Simulation summary

We ran PBE+U on Sr2LuNi3O8 (space group P4/mmm) and found that its unit cell volume is 167.3 Å³ and its number of atoms in the cell is 14.
We ran DFT-PBEsol on TaAl12 (space group Im-3) and found that its unit cell volume (26 atoms) is 441.2 Å³.
We ran PET-OMat-S (machine-learned potential) on Ti3NbN4 (space group Pm-3m) and found that its unit cell volume is 80.24 Å³ and its number of atoms in the cell is 8.
We ran DFT-r2SCAN on Ba2Pd15Ag2 (space group R-3m) and found that its unit cell volume (hexagonal axes) is 1021 Å³ and its number of formula units Z is 3.
We ran SevenNet-0 (machine-learned potential) on GaAl3As2Sb2 (space group Pm) and found that its unit cell volume is 212.3 Å³ and its number of formula units Z is 1.
We ran r2SCAN+rVV10 on Na2MgUTe4 (space group P2/m) and found that its unit cell volume is 242.6 Å³, its number of formula units Z is 1 and its volume per atom is 30.32 Å³.
We ran SevenNet-0 (machine-learned potential) on Tl2VCS (space group P-6m2) and found that its unit cell volume is 100.3 Å³ and its number of atoms in the cell is 5.
We ran DFT-r2SCAN on Sr2La2MoO8 (space group C2/m) and found that its unit cell volume (Z = 2) is 402.7 Å³.
When TiW2B6 (space group R-3m) is calculated with SevenNet-l3i5 (machine-learned potential), the unit cell volume (hexagonal axes) is 238.5 Å³, the number of formula units Z is 3 and the volume per atom is 8.833 Å³.
When WIr2Cu (space group I4/mmm) is calculated with DFT-r2SCAN, the unit cell volume (Z = 2) is 111.7 Å³ and the volume per atom is 13.97 Å³.
We ran PBE+D3(BJ) on Re2SSe3 (space group P3m1) and found that its unit cell volume (6 atoms) is 110.1 Å³ and its volume per atom is 18.35 Å³.
When In12Ga11Ge2P23 (space group Pmm2) is calculated with r2SCANh, the unit cell volume (Z = 1) is 1100 Å³.
When HfSi4Ge5 (space group I-4m2) is calculated with DFT-r2SCAN, the unit cell volume is 453.9 Å³, the number of atoms in the cell is 20 and the volume per atom is 22.70 Å³.
When MgZnSe2 (space group I-42d) is calculated with DFT-r2SCAN, the unit cell volume (16 atoms) is 391.7 Å³.
We ran r2SCAN+rVV10 on orthorhombic palladium disulfide (space group Pbca) and found that its unit cell volume is 229.0 Å³ and its number of formula units Z is 4.
We ran MACE-MPA-0 (machine-learned potential) on cubic caesium lead bromide (space group Pm-3m) and found that its unit cell volume (5 atoms) is 217.4 Å³ and its volume per atom is 43.48 Å³.
When Ba2PtAl2 (space group R-3m) is calculated with PET-OMAD-S (machine-learned potential), the unit cell volume (hexagonal axes, Z = 3) is 490.3 Å³.
We ran EAM (force field) on AgAl (space group P-6m2) (remark: doubtful: it relaxed to a cell whose proportions differ from the given one's by over 8%) and found that its unit cell volume (2 atoms) is 33.70 Å³.
When LaIr2P2 (space group P4/nmm) is calculated with DFT-r2SCAN, the unit cell volume is 170.1 Å³ and the number of atoms in the cell is 10.
When SrCu2O2 (space group I41/amd) is calculated with vdW-DF3-opt2, the unit cell volume is 292.0 Å³ and the number of formula units Z is 4.
When clausthalite (lead monoselenide) is calculated with DFT (LDA), the unit cell volume (8 atoms) is 216.4 Å³ and the volume per atom is 27.05 Å³.
When AlRh2Ni (space group P4/mmm) is calculated with rVV10, the unit cell volume is 53.21 Å³ and the number of atoms in the cell is 4.
When lead pyroantimonate (space group Imma) is calculated with MACE-MPA-0 (machine-learned potential), the unit cell volume (Z = 4) is 637.6 Å³.
When Zr2TiMo4CrN3 (space group P4/mmm) is calculated with DFT-r2SCAN, the unit cell volume is 144.3 Å³ and the number of formula units Z is 1.